Computed values

monoclinic InSSb in Cm, no. 8, p-type conduction | r2SCAN + spin-orbit coupling (remark: The undoped crystal's own electrons and holes change the coefficient by 10 μV/K or more up to 10¹⁸ per cm³ at 900 K, and the second set's often at heavier doping and lower temperature too. Those values hang on the gap, and on giving electrons and holes the same relaxation time. r2SCAN usually makes a gap too narrow. HSE06 gives these bands a gap of 1.22 eV) | Seebeck coefficient at 300 K (doping 1e+18 per cm³): 512 μV/K | Seebeck coefficient at 300 K (doping 1e+19 per cm³): 314 μV/K | Seebeck coefficient at 300 K (doping 1e+20 per cm³): 125 μV/K | Seebeck coefficient at 300 K (doping 1e+21 per cm³): 28 μV/K
tetragonal Ca2MgPd in P4/mmm, no. 123 | r2SCAN | permittivity at 633 nm (ε1): -9.1 | permittivity at 633 nm (ε2): 5.4
monoclinic Al2Ba3LaO8 in P2/c, no. 13 | r2SCAN | electron mass (along c): 2.9 m_e
BeBrF in P21/c | HSE06 | calculated layer band gap: 7.18 eV
orthorhombic Co3Mn2Si in Cmmm, no. 65, (010) surface, 11.9 Å film | HISS | net magnetic moment: 1.92 μB/atom
rhombohedral N3Na | r2SCAN + spin-orbit coupling | r2SCAN gap with the coupling: 4.47 eV
Ba3P14 in P21/c | r2SCAN | bulk modulus: 23 GPa
wolframite-type GaNbO4 | HISS+SOC | calculated smallest direct gap: 5.648 eV
hexagonal FrNbTe3 in P6_3mc, no. 186 | r2SCAN+rVV10 | states at the Fermi level: 0.25 per eV per atom
monoclinic FOSc in P2_1/c, no. 14, (010) surface, 10.2 Å film | PET-OMAD-S (machine-learned potential) | surface energy: 2.01 J/m2
monoclinic I7NpRb4 in C2/m, no. 12 | r2SCAN+U | mean Bader charge (Rb): 0.85 e | mean Bader charge (Np): 1.84 e | mean Bader charge (I): -0.75 e
monoclinic N6Sr3Th2U in C2/m, no. 12 | r2SCAN | formation energy: -1.50 eV/atom